When WRhO₄ [Cmmm] is calculated with DFT (r2SCAN), the conventional cell volume is 130.9 Å³ and the number of formula units Z is 2.
When LaGeSi [I-4m2] is calculated with DFT-LDA, the unit cell volume is 259.5 Å³ and the number of formula units Z is 4.
We ran DFT (r2SCAN) on CaMgCu₂As₂ [R-3m] and found that its unit cell volume (hexagonal axes, 36 atoms) is 678.6 Å³ and its volume per atom is 18.85 Å³.
When KAgO₂ [C2/c] is calculated with hybrid DFT (HSE06), the unit cell volume (Z = 4) is 321.5 Å³.
When Sn₃Si₇ [I-4m2] is calculated with PET-OMat-S (machine-learned potential), the unit-cell volume is 489.5 Å³ and the number of formula units Z is 2.
When CdZn3Se3Te [P3m1] is calculated with DFT (PBEsol), the unit cell volume is 201.1 Å³, the number of formula units Z is 1 and the volume per atom is 25.13 Å³.
When Ba₂SnSTe₂Se [Immm] is calculated with PET-MAD-S 1.6 (machine-learned potential), the cell volume V is 476.1 Å³, the number of atoms in the cell is 14 and the volume per atom is 34.01 Å³.
We ran SevenNet-l3i5 (machine-learned potential) on YInGa4N6 [Cm] and found that its unit cell volume is 319.1 Å³, its number of atoms in the cell is 24 and its volume per atom is 13.30 Å³.